MS2 gives hexagonal K1 Li1 S1 (space group No. 194) (remark: doubtful: it includes the strain energy of another functional's geometry) a formation energy of -1.31 eV per atom.
Boltzmann equation in r²SCAN+U predicts that BaMnFeF7 (space group P21/c) has a share of the lattice thermal conductivity that is tunnelling between modes at 300 K by the Boltzmann equation in r2SCAN+U of 47.22 % and a mean width of the phonons, as a share of their frequency, in r2SCAN+U at 300 K of 5.3 %.
r2SCAN predicts that trigonal La2 Na1 Th3 (space group No. 164) (face: (0 0 1)) has a share of the equilibrium shape on {0001} of 46 %.
BEEF-vdW predicts that tetragonal Cu1 La4 Mg1 (space group No. 123) (remark: doubtful) has a density of states within about 0.2 eV of the Fermi level of 1.446 states/eV per atom.
r²SCAN+rVV10 predicts that rhombohedral Ag1 B2 Cl8 Rb1 (space group No. 148) has a hole mass (in the ab plane) of 2.7 m_e and a hole mass (along c) of 27 m_e.
r²SCAN with HSE06 band edges predicts that S substituting for N (S$_{N}$) in orthorhombic Ba2 N3 V1 (space group No. 64) (Wyck. 8f, x/a = 0, y/b = 0.1, z/c = 0.37) (remark: further charges may be stable) has a zero phonon line (hole capture at charge 0) of 1.99 eV, a relaxation energy (hole capture at charge 0) of 0.39 eV, a mean phonon energy (hole capture at charge 0) of 84 meV, a lower bound on the Huang Rhys factor (hole capture at charge 0) of 4.6, a classical barrier to nonradiative capture (hole capture at charge 0) of 1.64 eV and an emission peak if radiative (hole capture at charge 0) of 1.60 eV.
r²SCAN+rVV10 predicts that monoclinic Ba3 Ni2 Sr1 (space group No. 12) has an electrons per atom (filled shells, Ba 5p) of 6.0, a band centre from the Fermi level (filled shells, Ba 5p) of -14.29 eV, an electrons per atom (filled shells, Ni 3d) of 9.1 and a band centre from the Fermi level (filled shells, Ni 3d) of -1.72 eV.
r2SCAN predicts that NASICON-type NaSn$_{2}$(PO$_{4}$)$_{3}$ (space group No. 148) has an electron density of states mass of 0.51 m_e, an effective density of conduction states at 300 K of 9.2e+18 per cm³, a distance to the next conduction band of 0.67 eV, a hole mass of 13 m_e, a hole density of states mass of 15 m_e and an effective density of valence states at 300 K of 1.5e+21 per cm³.
r²SCAN with spin–orbit coupling predicts that rhombohedral Li3 Te3 Y1 (space group No. 148) has a valence spin splitting of 0.00 meV, a valence spin splitting coefficient α of 0.00 eV Å, a conduction spin splitting of 0.00 meV and a conduction spin splitting coefficient α of 0.00 eV Å.
r²SCAN+rVV10 predicts that the interface between Bi(0001) and MgSiN$_{2}$(010) (remark: this method failed its lab check) has a work of separation of 0.44 J/m², a work of adhesion (at most twice the metal's surface energy) of 0.44 J/m² and a contact angle of 65 degrees.
r2SCAN predicts that monoclinic Pd3 Zn2 Zr2 (space group No. 12) has a unscreened plasma energy of free electrons of 3.61 eV, a least unscreened plasma energy over polarisations of 3.27 eV, a lowest plasmon of 12.40 eV, a plasmonic quality −ε1/ε2 at 633 nm of 0.04, a sunlight absorbed by an opaque piece of 41 % and a daylight through a 10 nm film of 29 %.
r2SCAN predicts that Lu15BiZr16O56 (space group C2) has a formation energy of -3.60 eV per atom.